First-principles data

[r2SCAN] LaRhIrSb2 [P4/nmm]: magnetic moment = 0.00 μB/formula unit
[r²SCAN+rVV10] SrSnS2 [#6]: magnetic moment = 0.00 μB/formula unit
[r2SCAN] MgBeSi2As4 [I-4]: magnetic moment = 0.00 μB/formula unit
[PBEsol] cubic SRO: magnetic moment = 1.44 μB/formula unit
[r2SCAN] Li15GdCO7 [#8] (remark: the magnetic order is undecided): magnetic moment = 7.00 μB/formula unit
[r²SCAN+rVV10] Cd3Sb2 [#2]: magnetic moment = 0.00 μB/formula unit
[rev-vdW-DF2] Zr8Mo15TeO64 [#8]: magnetic moment = 0.00 μB/formula unit
[PBE+U] Gd3Pd7P4 [#12]: magnetic moment = 0.00 μB/formula unit
[r2SCAN] LaAs (lanthanum arsenide) [#63]: magnetic moment = 0.00 μB/formula unit
[r2SCAN] Hf2TiNbN4 [I-4m2] (remark: the magnetic order is undecided): magnetic moment = 0.00 μB/formula unit
[HSE06] GdPdTl [P-62m]: magnetic moment = 7.43 μB/formula unit
[r2SCAN] Nb3Co2B6 [C2/m] (remark: the magnetic order is undecided): magnetic moment = 0.00 μB/formula unit
[PBEsol] Co2PdNi9 [#123]: magnetic moment = 9.98 μB/formula unit
[r2SCAN] TaNi7P2 [I4/mmm]: magnetic moment = 0.00 μB/formula unit
[SOGGA] Rb2LiTiCl6 [P-3m1] (remark: another spin order may be lower): magnetic moment = 1.0 μB/formula unit
[mBJ] Co2SiWO7 [#8] (remark: another spin order may be lower): magnetic moment = 6.00 μB/formula unit
[r²SCAN+rVV10] La2SbTe [#123]: magnetic moment = 0.00 μB/formula unit
[r²SCAN+rVV10] Rb5Ba4Ta4O16 [#65]: magnetic moment = 0.00 μB/formula unit
[r²SCAN+rVV10] CaY2Se2S2 [#62]: magnetic moment = 0.00 μB/formula unit
[LDA] Mn2CuPb [F-43m]: magnetic moment = 0.47 μB/formula unit
[r²SCAN-L] MnCr2WO8 [#65] (remark: other calculations of this phase find no net moment): magnetic moment = 9.00 μB/formula unit
[r2SCAN] HoNiAl [P-62m] (remark: 4f moments left out): magnetic moment = 0.00 μB/formula unit
[r2SCAN] Mn2TiGe [#225]: magnetic moment = 4.81 μB/formula unit
[r²SCAN+U] AgVF7 [#4]: magnetic moment = 0.00 μB/formula unit
[r2SCAN] BaRuPb2O6 [R-3] (remark: another spin order may be lower): magnetic moment = 2.0 μB/formula unit
[r2SCAN] Ca3ScBN4 [#12]: magnetic moment = 0.00 μB/formula unit
[TPSS] Sc4Ti2N [#139] (remark: another spin order may be lower): magnetic moment = 4.89 μB/formula unit
[r2SCAN] Y6P5 [#12]: magnetic moment = 0.00 μB/formula unit
[r2SCAN] PtInSn [F-43m]: magnetic moment = 0.00 μB/formula unit
[r2SCAN] Ti5Co2GaC5 [#123]: magnetic moment = 0.00 μB/formula unit
[r2SCAN] Sc4Ru3Ga [#229]: magnetic moment = 0.00 μB/formula unit
[r2SCAN] ScHf3C4 [Cmmm]: magnetic moment = 0.00 μB/formula unit